Simulation summary

Mn$_6$Si$_2$B (P$\bar{6}$2m) was studied in r2SCAN+DMFT at 600 K with a fixed double counting, where its daylight transmittance of a metal's 10 nm film by DMFT equals 27 %, its paramagnet's gap in DMFT's optics equals 0.0 eV, its weight of the conductivity under 0.5 eV by DMFT, as a share of the bands' equals 63 %, its absorption coefficient at 5000 nm by DMFT equals 24.6 per μm, its reflectance at 5000 nm by DMFT equals 82 % and its solar absorptance of a flat surface by DMFT equals 42.2 %.